SevenNet-l3i5 (machine-learned potential) predicts that SnGeSi$_{2}$O$_{8}$ (Imm2, No. 44) has a cell volume V (24 atoms) of 229.0 Å³ and a volume per atom of 9.544 Å³.
MACE-MPA-0 (machine-learned potential) predicts that BaMg$_{2}$P$_{2}$ (I4/mmm, No. 139) has a cell volume V of 241.1 Å³ and a number of formula units Z of 2.